Calculated properties

[r2SCAN] IrCu47Sn16 [Cm]: magnetic moment per formula unit = 0.00 μB
[r2SCAN] Hf36Si17C18Sb [P-6m2]: magnetic moment per formula unit = 0.00 μB
[r2SCAN+U+rVV10] NaPbCu2Br6 [C2/c]: total spin moment = 0.00 μB per formula unit
[HISS] GdSc4 [I4/mmm] (remark: another spin order may be lower): total magnetic moment = 3.15 μB/formula unit
[r2SCAN] LiZnAl [Imma]: magnetic moment = 0.00 μB per formula unit
[r2SCAN] BaFe2S4 [Fddd]: magnetic moment = 0.00 μB/formula unit
[r2SCAN] Na2BaNb2O7 [I4/mmm]: magnetic moment = 0.00 μB/formula unit
[r2SCAN+rVV10] Re2Sn2S7Se [P3m1] (remark: another spin order may be lower): net moment = 5.25 μB/formula unit
[r2SCAN] Ag4PbCu2O8 [I4/mmm]: net magnetic moment = 0.05 μB/formula unit
[r2SCAN+U] CuCrO2 [P63/mmc]: total spin moment = 0.00 μB/formula unit
[r2SCAN] HfO(ClO2)2 [C222]: total spin moment = 0.00 μB per formula unit
[PBEsol] Fe2AgGa3 [P4/mmm] (remark: another spin order may be lower): magnetic moment = 0.79 μB per formula unit
[r2SCAN+rVV10] Tl3SbS3 [R3m]: magnetic moment per formula unit = 0.00 μB
[r2SCAN+U+rVV10] SrNi2(AsO4)2 [R-3]: total spin moment = 0.00 μB per formula unit
[r2SCAN] AcCl3 [P6_3/m]: total magnetic moment per formula unit = 0.00 μ_B
[r2SCAN] KHgSbS3 [C2/c]: magnetic moment per formula unit = 0.00 μB
[r2SCAN] CsMnN [P4/nmm]: net magnetic moment = 0.00 μB per formula unit
[r2SCAN] Rb2Ge2Se5 [C2/c]: M_tot = 0.00 μB per formula unit
[HSE06] Mn3Hf(SeO3)8 [P-1] (remark: the magnetic order is undecided): net magnetic moment = 0.00 μB per formula unit
[HSE06] Cs2Ni2RhSe4 [C2/m] (remark: the magnetic order is undecided): total spin moment = 1.00 μB/formula unit
[r2SCAN] YRuGa [Pnma]: total spin moment = 0.00 μB per formula unit
[SCAN] URu2Si2 [I4/mmm]: total magnetic moment per formula unit = 2.29 μB
[r2SCAN+rVV10] CsRbSe2 [Pmc21]: M_tot = 0.00 μB per formula unit
[r2SCAN+rVV10] Zn2NI [Pnma]: net magnetic moment = 0.00 μB per formula unit